VTaTi2N2 in P4mm, no. 99 by GGA-PBEsol -> V/N 11.7 Å³/atom